DFT-r2SCAN run on cubic ordered PdIn₀.₂₅Ga₀.₇₅Sn in P4̄3m finished: unit cell volume = 246.5 Å³, number of atoms in the cell = 12
DFT-r2SCAN run on hexagonal CaO in P6₃/mmc finished: conventional cell volume = 54.97 Å³, number of atoms in the cell = 4, volume per atom = 13.74 Å³